First-principles data

At the MACE-MPA-0 (machine-learned potential) level, Zn3CdHg2Se4Te2 (Cm) shows an energy of formation of -0.45 eV per atom. According to HSE06+D3, dimolybdenum nitride (No. 141) has a bulk modulus of 368 GPa. As measured, Mo2N (phase not stated) has a bulk modulus of 301 GPa. At the r2SCAN level, Ba2Mg16Al (R3m) shows a superconducting temperature at other mu star (0.10) of 0.00 K and a superconducting temperature at other mu star (0.16) of 0.00 K. At the r2SCAN+rVV10 level, KNa2Tl3Cl6 (No. 12) shows an energy above hull of 36 meV/atom, a cohesive energy of 3.18 eV/atom, a density of 4.49 g/cm³ and a formation energy with spin-orbit coupling of -1.624 eV/atom. According to PET-OMat-S (machine-learned potential), CuAg3Au3In5 (No. 156) (remark: without LO-TO splitting) has a top optical phonon of 189 cm⁻¹. According to r2SCAN+U with independent particles and r2SCAN+U's gap, Cr3Rh2O12 (R-3) has a spread of the onset of absorption between polarisations of 0.02 eV, an electronic permittivity by independent particles of 9.35, an absorption coefficient at 589 nm of 33.77 per μm and a limiting solar efficiency of a film 30 nm thick of 21.3 %. According to r2SCAN + spin-orbit coupling, electrons in Ba2DySbO6 (No. 225) has a Seebeck coefficient at 600 K (doping 1e+18 per cm³) of -479 μV/K, a Seebeck coefficient at 600 K (doping 1e+19 per cm³) of -286 μV/K, a Seebeck coefficient at 600 K (doping 1e+20 per cm³) of -138 μV/K and a Seebeck coefficient at 600 K (doping 1e+21 per cm³) of -72 μV/K. At the r2SCAN level, Gd2Pt (No. 62) shows a mean Bader basin volume (Gd) of 20.4 Å³ and a mean Bader basin volume (Pt) of 36.3 Å³. At the HSE06 + spin-orbit coupling level, electrons in Na2LiAlP2 (Cmce) shows a highest power factor over relaxation time (300 K) of 12 ×10¹⁰ W/(m K² s), a highest power factor over relaxation time (600 K) of 25 ×10¹⁰ W/(m K² s) and a highest power factor over relaxation time (900 K) of 40 ×10¹⁰ W/(m K² s). According to HSE06, migration of the Cl_Se–V_Se pair in zinc-blende ZnSe (1+ charge state) (remark: this method missed its lab check) has a migration barrier (in all three dimensions) of 2.29 eV. According to GW (G0W0@HSE06), GaBP2 (No. 115) has a calculated band gap of 1.52 eV. At the r2SCAN+rVV10 level, CaSn(H2PO2)6 (No. 148) shows a highest phonon frequency of 2492 cm-1, a highest longitudinal phonon frequency at gamma of 2492 cm-1, a mean phonon frequency of 805 cm-1, a Debye temperature of the mean phonon frequency of 1544 K, a widest phonon gap of 1212 cm-1 and a zero point energy of 149.7 meV/atom. According to PBEsol, sphalerite-type cadmium telluride (under biaxial strain of +2% in the (110) plane) has a lowest optical phonon at the zone centre (negative if imaginary) of 133.3 cm⁻¹, a mean lattice thermal conductivity at 300 K of 6.187 W/(m K) and a mean lattice thermal conductivity at 300 K with a single isotope of each element of 6.308 W/(m K). Experimentally, unstrained CdTe (F-43m) has a thermal conductivity of 0.06 W/(cm K), or 6 W/(m K) (300 K). At the r2SCAN level, YRuRhSi2 (I-4m2) shows an interband ε2 (0.5 eV) of 15, an interband ε2 (0.75 eV) of 27, an interband ε2 (1 eV) of 23, an interband ε2 (1.25 eV) of 12, an interband ε2 (1.5 eV) of 15 and an interband ε2 (2 eV) of 18. According to r2SCAN+rVV10, beryllium arsenide (No. 206) (spin polarisation off) has a volume of 14.8 Å³ per atom. According to r2SCAN, Sc3IrAu2 (No. 123) has a mean Bader charge (Sc) of 1.65 e, a mean Bader charge (Ir) of -1.85 e and a mean Bader charge (Au) of -1.55 e.